DFT results

Task: estimate the r²SCAN+rVV10 result for HfO2–ZrO2–MgO glass (64 mol% HfO2, 24 mol% ZrO2, 12 mol% MgO) (remark: a learned potential made the glass).
Answer: phonon heat capacity C_v(500 K) in the harmonic approximation 0.379 J/g·K and phonon heat capacity C_v(600 K) in the harmonic approximation 0.392 J/g·K

Task: estimate the r²SCAN+rVV10 result for HfO2–WO3–La2O3 glass (58.5 mol% HfO2, 39 mol% WO3, 2.6 mol% La2O3) (remark: a learned potential made the glass).
Answer: phonon heat capacity C_v(100 K) in the harmonic approximation 0.131 J/g·K, phonon heat capacity C_v(150 K) in the harmonic approximation 0.187 J/g·K, phonon heat capacity C_v(200 K) in the harmonic approximation 0.230 J/g·K, phonon heat capacity C_v(250 K) in the harmonic approximation 0.263 J/g·K, phonon heat capacity C_v(300 K) in the harmonic approximation 0.287 J/g·K and phonon heat capacity C_v(400 K) in the harmonic approximation 0.320 J/g·K